Computed values

Calculations on monoclinic Sr₃Ca₂Si₂N₆ (space group C2/c) with r2SCAN yield an elastic constant (C44) of 54.0 GPa, an elastic constant (C55) of 53.4 GPa, an elastic constant (C66) of 52.5 GPa, an elastic constant (C15) of -2.0 GPa, an elastic constant (C25) of -7.9 GPa and an elastic constant (C35) of -10.5 GPa.

Calculations on tetragonal ordered Sn₀.₂₅Ge₀.₅Si₀.₂₅ (space group I4̄2d) (600 K) with r2SCAN yield a median free path (heat carriers) of 190 nm, a median speed (heat carriers) of 2.5 km/s and a median lifetime (heat carriers) of 61 ps.

Calculations on Zn_Al in rhombohedral ordered Ga₀.₅Al₀.₅Sb (space group R3m) with a hydrogen-like model (on r²SCAN's band mass) (remark: a hydrogen-like estimate) yield a defect's acceptor level, above the valence-band top of 0.03 eV and a defect's deepest level, from the nearer band edge of 0.03 eV.

Calculations on W_S in 2H-tungsten disulphide with r²SCAN+rVV10 with HSE06 band edges yield a transition level above valence band (+1/0) of 0.72 eV, a transition level below conduction band (+1/0) of 0.86 eV, a transition level above valence band (0/-1) of 1.10 eV and a transition level below conduction band (0/-1) of 0.47 eV.

With r²SCAN+SOC, we obtain for ZrNbMn2 (space group P4/mmm) a magnetic anisotropy constant of 0.53 MJ/m³, a magnetic anisotropy energy of 0.11 meV per magnetic atom, a magnetic anisotropy field of 2.0 T, a magnetic hardness parameter of 1.23, a bound on the energy product of 87 kJ/m³ and a spin magnetisation of 0.66 T.

With PBEsol, we obtain for fluorite-type PtSn2 (space group Fm-3m) (+1% biaxial strain in the (111) plane) a lowest optical phonon at the zone centre (negative if imaginary) of 123.8 cm⁻¹.

With r²SCAN+rVV10, we obtain for monoclinic RbAg₃Te₂ (space group C2/m) (remark: elastically unstable) a density of 6.55 g/cm³.

Calculations on C22H26Br2N2O2 (space group P-1) with r²SCAN+rVV10 yield a field gradient Vzz (O) of 13.4 ×10²¹ V/m², a field gradient's asymmetry (O) of 0.39, a quadrupole coupling size (O) of 8.27 MHz, a highest NQR line (O) of 2.41 MHz, a field gradient Vzz (N) of -7.34 ×10²¹ V/m² and a field gradient's asymmetry (N) of 0.10.

With HSE06, we obtain for monoclinic Cs₃Sr₂US₆ (space group C2/m) a calculated band gap of 2.8 eV.

Calculations on InZrTaO6 (space group P-31c) with HSE06 yield a calculated least direct gap of 4.68 eV, a calculated band gap with spin-orbit coupling of 4.53 eV and a calculated least direct gap with spin-orbit coupling of 4.68 eV.

Calculations on orthorhombic Sc₃AlO₆ (space group Cmc2₁) with r2SCAN yield an electronic permittivity of 4.18, an ionic permittivity of 12.2, a refractive index of 2.04, a birefringence of 0.032, a reflectance below the gap of 0.118 and an electronic polarisability of 13.3 Å³ per formula unit.

With r2SCAN, we obtain for cubic NbFe₄Co (space group F4̄3m) a permittivity at 633 nm (ε1) of -2.1 and a permittivity at 633 nm (ε2) of 31.